Calculations on Sc2CAs [P63/mmc] with r2SCAN yield a highest ν_NQR(As) of 82.3 MHz.
Calculations on Sr4CaB3N6 [Im-3m] with r2SCAN yield a highest ν_NQR(N) of 0.331 MHz.
Calculations on LiRb2SbBr6 [Fm-3m] with r²SCAN+rVV10 yield a highest ν_NQR(Br) of 91.5 MHz.
Calculations on MnAg4Cl6F [F-43m] with r²SCAN+U+rVV10 yield a highest ν_NQR(Cl) of 14.3 MHz and an electric field gradient V_zz at F of 0.00 ×10²¹ V/m².
Calculations on GaCuZrGe [P4/nmm] with r2SCAN yield a highest ν_NQR(Ge) of 10.1 MHz.
Calculations on Zn11PtHf [C2/m] with r2SCAN yield a highest ν_NQR(Hf) of 57.6 MHz.
With r2SCAN, we obtain for CaBa2TeO6 [Fm-3m] a highest ν_NQR(O) of 1.78 MHz.
Calculations on ScAgRb2I6 [Fm-3m] with r²SCAN+rVV10 yield a highest ν_NQR(I) of 136 MHz.
Calculations on NaBaRhH6 [F-43m] with r2SCAN yield a highest ν_NQR(H) of 0.055 MHz.